DFT results

Q: What does r²SCAN give for BeSiAsP [Cc, #9]?
A: The total (electronic + ionic) dielectric constant ε0 for screening of a point charge is 10.3.